Computed values

| formula | symmetry | method | result |
|---|---|---|---|
| Ba2MgIn3 | Cm | HSE06 | unit cell volume (Z = 2) 397.7 Å³ |
| Ga$_{3}$Cu$_{3}$SiSe$_{8}$ | No. 81 | PBEsol | unit cell volume (15 atoms) 328.3 Å³; volume per atom 21.89 Å³ |
| chalcopyrite GaAgS$_{2}$ | - | LDA | unit cell volume 328.1 Å³; number of atoms in the cell 16; volume per atom 20.51 Å³ |
| EuIF | No. 62 | r2SCAN+rVV10 | unit cell volume (Z = 4) 317.4 Å³ |
| NbCo$_{3}$Li$_{2}$O$_{8}$ | No. 166 | PET-MAD-S 1.6+D3(BJ) (machine-learned potential) | unit cell volume (hexagonal axes, 42 atoms) 397.5 Å³ |
| ZrW$_{2}$TaSe$_{8}$ | No. 25 | GFN1-xTB (tight binding) | unit cell volume 236.2 Å³; number of formula units Z 1; volume per atom 19.69 Å³ |
| GaYInScN$_{4}$ | No. 10 | PBEsol | unit cell volume 96.49 Å³; number of formula units Z 1 |
| Al$_{2}$Rb$_{2}$Se$_{3}$S | No. 1 | HSE06 | unit cell volume 256.2 Å³; number of atoms in the cell 8; volume per atom 32.02 Å³ |
| Sr7CrTa4V4O24 | P222 | r2SCAN+U | unit cell volume (80 atoms) 980.8 Å³ |
| In$_{2}$ZnPdIr$_{2}$Zr$_{3}$ | No. 38 | MACE-MPA-0 (machine-learned potential) | unit cell volume 337.0 Å³; number of formula units Z 2 |
| MgMnNb$_{6}$ | No. 200 | rMS-RPBEl | unit cell volume (Z = 1) 136.8 Å³; volume per atom 17.10 Å³ |
| SnAu$_{2}$Ag | No. 216 | MACE-MPA-0 (machine-learned potential) | unit cell volume 314.5 Å³; number of formula units Z 4 |
| Ca$_{3}$BrCl$_{5}$ | No. 38 | PET-OMat-S (machine-learned potential) | unit cell volume 457.2 Å³; number of formula units Z 2 |
| Al$_{19}$Ni$_{5}$U$_{3}$ | No. 63 | r²SCAN | unit cell volume 1742 Å³; number of atoms in the cell 108 |
| W$_{10}$MoNb | No. 2 | PET-MAD-S 1.6 (machine-learned potential) | unit cell volume 193.0 Å³; number of atoms in the cell 12; volume per atom 16.08 Å³ |
| Y$_{4}$BaSb$_{12}$ | No. 204 | r²SCAN | unit cell volume (Z = 2) 1174 Å³ |